| compound | space group | method | result |
|---|---|---|---|
| Ti₃Ir₂Pt | No. 123 | HISS+SOC | unit cell volume (6 atoms) 88.95 Å³ |
| Rb₄ZnCdGeSn | No. 8 | HSE | unit cell volume 631.2 Å³; number of atoms in the cell 16; volume per atom 39.45 Å³ |
| LiAg₃Pt₂O₆ | No. 12 | HSE | unit cell volume 301.9 Å³; number of atoms in the cell 24 |
| HfSnSe₄ | No. 164 | PBE+D3(BJ) | unit cell volume (Z = 1) 150.4 Å³ |
| GaAlIn₂As₂PSb | No. 6 | HSE | unit cell volume 211.5 Å³; number of atoms in the cell 8 |
| Tm5Cr21B4 | P6/mmm | GGA-PBE | unit cell volume 405.9 Å³; number of atoms in the cell 30 |
| AlSb (aluminium antimonide) | No. 216 | HSE | unit cell volume (Z = 4) 235.3 Å³ |
| Ta₂NbV₃ | No. 166 | GGA-PBEsol | unit cell volume (hexagonal axes, 18 atoms) 278.5 Å³; volume per atom 15.47 Å³ |